DFT results

Formula, Symmetry, System, Theory, Cleaving energy [J m⁻²]
SnSb2Te4, R-3m, "free-standing 2D crystal, layer count 1", DFT-LDA, 0.3
gallium monosulfide (GaS), P63mc, "free-standing 2D crystal, 3-layer", DFT-LDA, 0.1
Sb6STe8, C2/m, "free-standing 2D crystal, 2-layer", PET-OMat-S+D3(BJ) (machine-learned potential), 0.4
2H beta-gallium(II) selenide, -, "free-standing 2D crystal, 3-layer", MACE-MPA-0+D3(BJ) (machine-learned potential), 0.3